Calculated properties

[r2SCAN] Ta2MnFe5B2 (space group P4/mbm): Ta 5d orbital occupancy per atom = 4.0, tantalum 5d band centre (filled states only, Fermi level at zero) = -3.03 eV, Mn 3d orbital occupancy per atom = 5.7, manganese 3d band centre (filled states only, Fermi level at zero) = -2.06 eV, Fe 3d orbital occupancy per atom = 6.8, iron 3d band centre (filled states only, Fermi level at zero) = -2.21 eV